Simulation summary

crystal  symmetry  method  remark  result
GdScP2  R-3m  DFT-PBEsol  another spin order may be lower  magnetic moment 6.96 μB/formula unit
EuGe2-type barium disilicide  -  DFT (r2SCAN)  -  magnetic moment 0.00 μB/formula unit
Nd-Li-Ag compound Nd2Li3Ag  R-3m  DFT-PBEsol  another spin order may be lower  total spin moment 8.75 μB per formula unit
Mg-Pt-Sn compound MgPtSn  P-62m  DFT (r2SCAN)  -  magnetic moment per formula unit 0.00 μB
ZrMn6P4 (zirconium manganese phosphide)  P-6m2  DFT-PBE  -  total magnetic moment 7.22 μB per formula unit
Lu4B6O15  R3  DFT (r2SCAN)  -  magnetic moment 0.00 μB/formula unit
In2(O2)F4  C2/m  r2SCAN+rVV10  -  net magnetic moment 0.00 μB per formula unit
CrMn2Br6 (chromium manganese bromide)  C2/m  hybrid DFT (HSE06)  another spin order may be lower  magnetic moment per formula unit 14.00 μB
MnCrOF2  P1  r2SCAN+U  -  magnetic moment 0.00 μB per formula unit
Li2C  C2/m  DFT (r2SCAN)  -  magnetic moment 0.00 μB/formula unit
LiCo2Ru2P12 (lithium cobalt ruthenium phosphide)  C2/m  DFT (r2SCAN)  -  magnetic moment 0.00 μB per formula unit
Rh-Cu-Be compound RhCu2Be2  P2/m  DFT (r2SCAN)  -  total spin moment per formula unit 0.00 μB
V-Ru-Ga compound V2Ru3Ga  P4/mmm  DFT (r2SCAN)  -  magnetic moment 0.7 μB/formula unit
Li2YCu2Te4 (lithium yttrium copper telluride)  P-3m1  optB86b-vdW  -  total spin moment 0.00 μB per formula unit
Hf2TaNbCr2N6  C2  DFT (r2SCAN)  another spin order may be lower  total magnetic moment 5.23 μB/formula unit
Y-Ni-Sn compound YNi3Sn2  P-62m  DFT-PBE  -  total magnetic moment 0.00 μB per formula unit
Hf2TiCr3C2 (hafnium titanium chromium carbide)  P3m1  DFT (LDA)  doubtful: the smearing may have much effect on the result  magnetic moment per formula unit 0.00 μB
lead bromide iodide  Pnma  DFT (r2SCAN)  -  magnetic moment per formula unit 0.00 μB
Cu3Co2AlO6 (copper cobalt aluminum oxide)  C2/m  r2SCAN+U  -  net magnetic moment 0.00 μB per formula unit
Na-Hg-Bi compound Na3HgBi  P21/m  r2SCAN+rVV10  -  net moment per formula unit 0.00 μB
PbCu2O4 (lead copper oxide)  I41/a  DFT (r2SCAN)  -  net moment 0.00 μB/formula unit
Heusler Pd2MnGe  Fm-3m  DFT-PBE  -  magnetic moment 4.2 μB per formula unit
Al2Hf4N3 (aluminum hafnium nitride)  P-3m1  DFT (r2SCAN)  -  total magnetic moment per formula unit 0.00 μB
Dy2Tm3Ge4 (dysprosium thulium germanide)  P21/c  DFT (r2SCAN)  4f moments left out  net magnetic moment 0.00 μB per formula unit
Mn2P2S3Te3  Cm  DFT-PBE  another spin order may be lower  total magnetic moment per formula unit 9.06 μB
LiScBr4 (lithium scandium bromide)  P2/m  r2SCAN+rVV10  -  total spin moment per formula unit 0.00 μB
Ir-Co-Al compound Ir2CoAl3  P4/mmm  hybrid DFT (HSE06)  other calculations of this phase find no net moment  total spin moment per formula unit 0.69 μB
Zn4O(AsO4)2  P21/c  r2SCAN+rVV10  -  total spin moment per formula unit 0.00 μB
U-Ru-Ni-Al compound U3Ru2NiAl3  P-62m  DFT (LDA)  other calculations of this phase find no net moment  net magnetic moment 3.84 μB/formula unit
Au2MoO6 (gold molybdenum oxide)  P42/mnm  DFT (r2SCAN)  -  magnetic moment per formula unit 0.00 μB
Ac4Co3MoO12 (actinium cobalt molybdenum oxide)  P21/c  r2SCAN+U  -  magnetic moment 0.00 μB per formula unit
cobalt orthogermanate  Fd-3m  DFT-PBEsol  other calculations of this phase find no net moment  total magnetic moment per formula unit 6.00 μB